Calculated properties

DFT (r2SCAN) predicts that the Na$_{\mathrm{i}}$ defect in a-Al$_{25}$Hf$_{12.5}$O$_{62.5}$ (mean over sites, Fermi level at the valence band's top, against bcc Na) (remark: the same calculation in HSE06 failed its lab check; a learned potential made the glass) has a defect formation energy (q = +1) of -3.08 eV and a defect formation energy (q = 0) of 1.20 eV.
hybrid DFT (HSE06) predicts that Ba$_6$Ga$_2$O (space group P2$_1$/c) has a maximum absolute site-projected moment within Ga spheres of 0.18 μB.
DFT (r2SCAN) gives BaCa(O$_2$)$_2$ (space group P-1) an O–O nearest-neighbor distance of 1.47 Å, a NN Ca–O separation of 2.28 Å and a NN Ba–O separation of 2.69 Å.
DFT (r2SCAN) predicts that C15 LaRh$_2$ (space group Fd-3m) has a wavelength of the dip in R(λ) of 480 nm and a reflectivity at the dip of 50 %.
DFT (r2SCAN) predicts that Sr$_2$Ag$_2$Sn (space group C2/c) has a R(450 nm) of 54 %, a R(550 nm) of 57 %, a R(633 nm) of 56 % and a R(650 nm) of 56 %.
hybrid DFT (HSE06) gives Tl$_2$PbOsO$_6$ (space group R-3) a computed E$_g$^dir of 0.86 eV, a computed band gap with SOC of 0.41 eV and a computed lowest direct bandgap including spin-orbit interaction of 0.77 eV.
DFT (r2SCAN) gives Sr$_3$Mg$_3$Ag$_8$ (space group Immm) an Im ε$_{inter}$ at ħω = 3 eV of 3.0 and an Im ε$_{inter}$ at ħω = 5 eV of 3.2.
r2SCAN+rVV10 with HSE06 band edges predicts that a P6$_3$mc CdBr$_2$ (0001) [4H polytype]/P-3c1 Mg$_4$Nb$_2$O$_9$ (0001) junction has a barrier height for holes going from CdBr$_2$ to Mg$_4$Nb$_2$O$_9$ of -1.36 eV and a barrier height for electrons going from Mg$_4$Nb$_2$O$_9$ to CdBr$_2$ of -2.72 eV.
DFT (r2SCAN) predicts that YPdZnSi$_2$ (space group I-4m2) has a computed bandgap energy of 0.0 eV.
HSE06 with spin–orbit coupling predicts that electrons in CoSc7Br12 (space group R-3) (remark: The electrons are so heavy that they may hop rather than move in bands, which the calculation assumes) has a Seebeck coefficient S at T = 600 K and doping concentration 1e+18 cm⁻³ of 248 uV/K, a Seebeck coefficient S at T = 600 K and doping concentration 1e+19 cm⁻³ of -275 uV/K, a Seebeck coefficient S at T = 600 K and doping concentration 1e+20 cm⁻³ of -344 uV/K and a Seebeck coefficient S at T = 600 K and doping concentration 1e+21 cm⁻³ of -144 uV/K.
r2SCAN+rVV10 gives the (100) BaSb$_2$F$_8$ surface (space group C2/m) (outermost layer F, subsurface Sb) an outward relaxation of surface F atoms relative to the slab center of 0.06 Å.
r2SCAN+rVV10 predicts that Ag$_3$In$_2$GaSe$_6$ (space group C2) has an energy above hull (E$_{hull}$) of 2 meV/atom, a cohesive energy E$_c$ of 3.34 eV atom⁻¹ and a density of 5.72 g/cm^3.
r2SCAN+rVV10 predicts that BaSrMgAsP (space group Cmc21) has a Ba-projected mean phonon frequency of 82 1/cm, a Sr-projected mean phonon frequency of 119 1/cm, a Mg-projected mean phonon frequency of 232 1/cm, an As-projected mean phonon frequency of 135 1/cm and a P-projected mean phonon frequency of 217 1/cm.
DFT (r2SCAN) gives La$_5$AlSn$_2$ (space group I4/mcm) a V$_{zz}$ at the Sn nucleus of 12.9 ×10²¹ V/m² and an asymmetry parameter η of the Sn EFG tensor of 0.67.
r2SCAN+rVV10 predicts that the Pm-3m ScAl$_3$ (100)/F-43m AlSb (110) interface, fit 2 (remark: this method failed a lab check: work of separation) has a work of separation of 1.20 J/m^2.
SevenNet-l3i5 (machine-learned potential) predicts that Cd$_2$Ga$_2$O$_5$ (space group R3m) has a Hill-averaged shear modulus G$_H$ of 19.29 GPa, a Hill Young's modulus E$_H$ of 55.24 GPa, an elastic constant C$_{11}$ of 147.7 GPa, an elastic constant C$_{12}$ of 129.6 GPa, an elastic constant C$_{13}$ of 105.4 GPa and an elastic constant C$_{33}$ of 263.6 GPa.